r2SCAN with HSE06 band edges gives Li-site Ce (Ce<sub>Li</sub>) in Li<sub>3</sub>BS<sub>3</sub> (space group Pnma) (8d (0.17, 0.51, 0.6), at the defect's most favourable chemical potentials) a formation energy for E<sub>F</sub> in the middle of the band gap of 2.65 eV.
r2SCAN with HSE06 band edges gives a Ga vacancy defect (Vac<sub>Ga</sub>) in ordered Ga<sub>0.75</sub>Al<sub>0.25</sub>P (space group I-42m) (Wyckoff position 4d (0, 0.5, 0.25)) a number of unpaired electrons per defect of charge +3 of 0.00, a number of unpaired electrons per defect of charge +1 of 0.00, a number of unpaired electrons per defect of charge -2 of 1 and a number of unpaired electrons per defect of charge -3 of 0.00.
LDA gives SnPtGe (space group F-43m) a volume per atom of 19.8 Å3/atom.
r2SCAN predicts that Sc<sub>4</sub>GaGeO (space group Cmcm) has a NN Sc–O separation of 2.09 Å, a NN Sc–Ga separation of 2.81 Å and a NN Sc–Ge separation of 2.81 Å.